SCAN run on NbRuGe (P-6m2, no. 187) finished: conventional cell volume = 45.45 Å³, number of formula units Z = 1
DFT (r2SCAN) run on Fe2Ir (C2/m) finished: volume of the conventional unit cell = 154.4 Å³, number of formula units Z = 4